Calculated properties

Boltzmann equation in r2SCAN+U predicts that ScCr(BO3)2 (space group R-3) has a κC/(κP + κC) at T = 300 K (r2SCAN+U phonon BTE) of 1.25 % and a mean relative phonon linewidth at 300 K (BTE, r2SCAN+U) of 0.69 %.
Boltzmann equation in r2SCAN+U gives wolframite-type MoMnO4 a κC/(κP + κC) at T = 300 K (r2SCAN+U phonon BTE) of 8.00 % and a mean relative phonon linewidth at 300 K (BTE, r2SCAN+U) of 2.40 %.